* C7H11N3O5 (space group P21): r²SCAN+rVV10 average Bader volume per C atom 5.9 Å^3, average Bader volume per H atom 4.8 Å^3, average Bader volume per O atom 16.4 Å^3, average Bader volume per N atom 13.0 Å^3